Ta3MnLi2O8 (space group R3m, No. 160) by PBEsol (remark: another spin order may be lower) -> net magnetisation 4.30 μB per formula unit
AgB3F12 (space group R3c, No. 161) by r2SCAN -> net magnetic moment 2.00 μB per formula unit
Au2BeI4 (space group I41/a, No. 88) by r2SCAN+rVV10 -> total spin moment per formula unit 0.00 μB
V8PtMg7O16 (space group P-1, No. 2) by HSE06 -> magnetic moment 0.00 μB/formula unit
AgSbP2S6 (space group P21, No. 4) by r2SCAN -> net magnetic moment 0.00 μB/formula unit
LiZrPdIn (space group F-43m) by HSE06 -> magnetic moment 0.00 μB per formula unit
MnYSi (space group P4/nmm, No. 129) by r2SCAN -> net magnetic moment 0.00 μB/formula unit
ZnPm6S4 (space group Cmcm, No. 63) by r2SCAN+rVV10 (remark: 4f moments left out; the magnetic order is undecided) -> magnetic moment 0.76 μB/formula unit